Calculated properties

Q: What does PBEsol give for LiCu<sub>3</sub>ZrTe<sub>4</sub> (#215) ([001]–[110] shear strain: +1.2%)?
A: The onset energy of strong light absorption (abs. coeff. 10/μm) is 1.979 eV, the R(589 nm) is 40.13 %, the real refractive index (589 nm) is 4.292, the k at 589 nm is 0.820, the real refractive index (193 nm) is 2.077 and the k at 193 nm is 2.039.

Q: What does r2SCAN give for Ag<sub>2</sub>GaBiGeO<sub>6</sub> (#5)?
A: The onset energy of strong light absorption (abs. coeff. 10/μm) is 3.078 eV, the R(589 nm) is 16.33 %, the real refractive index (589 nm) is 2.356, the k at 589 nm is 0.000, the real refractive index (193 nm) is 1.851 and the k at 193 nm is 1.322.

Q: What does PBEsol+D3 give for Mg<sub>3</sub>ZnS<sub>4</sub> (#215)?
A: The onset energy of strong light absorption (abs. coeff. 10/μm) is 3.953 eV, the R(589 nm) is 16.41 %, the real refractive index (589 nm) is 2.362, the k at 589 nm is 0.000, the real refractive index (193 nm) is 2.314 and the k at 193 nm is 1.922.

Q: What does PBEsol give for CaTiPb<sub>2</sub>O<sub>6</sub> (#216)?
A: The onset energy of strong light absorption (abs. coeff. 10/μm) is 3.162 eV, the R(589 nm) is 23.20 %, the real refractive index (589 nm) is 2.859, the k at 589 nm is 0.000, the real refractive index (193 nm) is 2.018 and the k at 193 nm is 1.573.